{"formula": "hexagonal ZnTi5Sb3", "sg": "P6_3/mcm, no. 193", "xc": "GGA-PBE", "unit cell volume (18 atoms) [Å³]": 322.9}
{"formula": "trigonal AlNi2", "sg": "P-3m1, no. 164", "xc": "r²SCAN", "unit cell volume [Å³]": 67.30, "number of formula units Z": 2, "volume per atom [Å³]": 11.22}
{"formula": "monoclinic CoSr2O4", "sg": "P2_1/m, no. 11", "xc": "r²SCAN", "unit cell volume (Z = 2) [Å³]": 226.2}
{"formula": "hexagonal TaCsTe3", "sg": "P6_3/mmc, no. 194", "xc": "GGA-PBEsol", "unit cell volume (Z = 2) [Å³]": 343.4, "volume per atom [Å³]": 34.34}
{"formula": "MgCd2O3", "sg": "Cm", "xc": "MACE-MPA-0 (machine-learned potential)", "unit cell volume (24 atoms) [Å³]": 366.3}
{"formula": "Na2NiAlF7", "sg": "Imma", "xc": "GGA-PBEsol", "unit cell volume [Å³]": 518.0, "number of atoms in the cell": 44}
{"formula": "orthorhombic Co2TaY2", "sg": "Immm, no. 71", "xc": "BEEF-vdW", "unit cell volume (10 atoms) [Å³]": 195.1}
{"formula": "trigonal Al3AsSb2", "sg": "P3m1, no. 156", "xc": "GGA-PBEsol", "unit cell volume [Å³]": 162.9, "number of formula units Z": 1, "volume per atom [Å³]": 27.14}
{"formula": "monoclinic La2C2Cl", "sg": "C2/c, no. 15", "xc": "r²SCAN", "unit cell volume [Å³]": 421.6, "number of atoms in the cell": 20}
{"formula": "tetragonal PbS2", "sg": "I4/mcm, no. 140", "xc": "r2SCAN+rVV10", "unit cell volume [Å³]": 280.9, "number of formula units Z": 4}
{"formula": "In3Ga2AlAs6", "sg": "P-4m2", "xc": "PET-OMAD-S+D3(BJ) (machine-learned potential)", "unit cell volume (12 atoms) [Å³]": 295.6}
{"formula": "tetragonal YF2", "sg": "I4/mmm, no. 139", "xc": "r²SCAN", "unit cell volume [Å³]": 83.46, "number of formula units Z": 2}
{"formula": "orthorhombic Ag6Y5Ba", "sg": "Cmmm, no. 65", "xc": "r²SCAN", "unit cell volume [Å³]": 605.0, "number of formula units Z": 2, "volume per atom [Å³]": 25.21}
{"formula": "rhombohedral AlGa7As7Sb", "sg": "R3m, no. 160", "xc": "r2SCAN+D3(BJ)", "unit cell volume (hexagonal axes) [Å³]": 1112, "number of formula units Z": 3, "volume per atom [Å³]": 23.16}
{"formula": "tetragonal NiPt2Fe", "sg": "P4/mmm, no. 123", "xc": "GGA-PBEsol", "unit cell volume (4 atoms) [Å³]": 52.75, "volume per atom [Å³]": 13.19}
{"formula": "Fr2NaAu2", "sg": "C2/c", "xc": "r²SCAN", "unit cell volume (Z = 4) [Å³]": 790.6}